First-principles data

Within GGA-PBEsol, NaSc5Ir4Au2 [P4/mmm] is found to have a cell volume V of 208.2 Å³ and a number of atoms in the cell of 12.
Within DFT-LDA, orthorhombic In₅P₂Sb₃ [Imm2] is found to have a cell volume V (20 atoms) of 601.4 Å³.